We ran PBEsol on monoclinic CoCu6 in C2/m and found that its softest optical mode frequency at q = 0 (negative if unstable) is 113.4 cm⁻¹.

When tetragonal ordered Zr0.5Ti1.5Ta in P4/mmm is calculated with PBEsol, the softest optical mode frequency at q = 0 (negative if unstable) is 66.93 cm⁻¹.

We ran HSE06 on orthorhombic BeCd3Se2Te2 in Pmm2 (on the lattice of BeMg3Se2Te2) and found that its softest optical mode frequency at q = 0 (negative if unstable) is 25.35 cm⁻¹.

We ran PBEsol on N2H8AtCl in F-43m (at 6 GPa) and found that its softest optical mode frequency at q = 0 (negative if unstable) is 113.1 cm⁻¹, its mean clamped-ion dielectric constant is 3.793, its long-wavelength index of refraction (isotropic average) is 1.948 and its n_e − n_o is 0.000.